DFT results

PdYAs (Pnma, No. 62) by HSE06 with spin-orbit coupling → E_inv (HSE06, negative for inverted bands) -0.78 eV